{"compound": "Ba2EuCaMg2", "space_group": "I4/mmm, no. 139", "method": "DFT (r2SCAN)", "remark": "not the ground state", "unit cell volume [Å³]": 1029, "number of formula units Z": 4}
{"compound": "PtAu", "space_group": "P-6m2", "method": "DFT (PBE)", "unit cell volume [Å³]": 33.52, "number of atoms in the cell": 2}
{"compound": "Ag2ZnSnS4", "space_group": "I-42m", "method": "DFT (r2SCAN)", "cell volume [Å³]": 366.7, "number of formula units Z": 2, "volume per atom [Å³]": 22.92}
{"compound": "Ga4SnS7", "space_group": "Pc", "method": "r²SCAN+rVV10", "cell volume (24 atoms) [Å³]": 549.6, "volume per atom [Å³]": 22.90}
{"compound": "CdCN2", "space_group": "R-3m, no. 166", "method": "OFR2", "unit cell volume (hexagonal axes, 12 atoms) [Å³]": 158.0, "volume per atom [Å³]": 13.17}
{"compound": "FeCo2Si2", "space_group": "I4/mmm, no. 139", "method": "DFT (PBE)", "unit cell volume (Z = 2) [Å³]": 126.4}
{"compound": "In4P3Sb", "space_group": "Amm2, no. 38", "method": "PET-MAD-S 1.6+D3(BJ) (machine-learned potential)", "cell volume V [Å³]": 439.2, "number of formula units Z": 2}
{"compound": "La4TiAsTe2", "space_group": "P2/m, no. 10", "method": "r²SCAN+rVV10", "unit-cell volume (Z = 1) [Å³]": 260.7, "volume per atom [Å³]": 32.59}
{"compound": "Mg3Sc3Cu2", "space_group": "P-62m, no. 189", "method": "hybrid DFT (HSE06)", "unit cell volume (Z = 1) [Å³]": 164.0}
{"compound": "Sn3SSeTe", "space_group": "P3m1", "method": "DFT (PBEsol)", "volume of the unit cell (6 atoms) [Å³]": 159.7, "volume per atom [Å³]": 26.62}
{"compound": "InZr2Ti", "space_group": "P4/mmm, no. 123", "method": "DFT (r2SCAN)", "cell volume V (Z = 1) [Å³]": 85.53}
{"compound": "CoAuTe4", "space_group": "P2_1/c, no. 14", "method": "PET-OMat-S (machine-learned potential)", "unit cell volume [Å³]": 292.4, "number of formula units Z": 2}
{"compound": "Tl5YCl8", "space_group": "C2, no. 5", "method": "r²SCAN+rVV10", "unit-cell volume [Å³]": 823.2, "number of formula units Z": 2}
{"compound": "MnFeCo6", "space_group": "P4/mmm", "method": "DFT (PBE)", "cell volume (Z = 1) [Å³]": 88.62}
{"compound": "PbTi2O6", "space_group": "C2/m, no. 12", "method": "hybrid DFT (HSE06)", "unit-cell volume (Z = 2) [Å³]": 214.2, "volume per atom [Å³]": 11.90}
{"compound": "TmMoO4F", "space_group": "P2_1/c, no. 14", "method": "r²SCAN+rVV10", "conventional cell volume [Å³]": 370.7, "number of formula units Z": 4}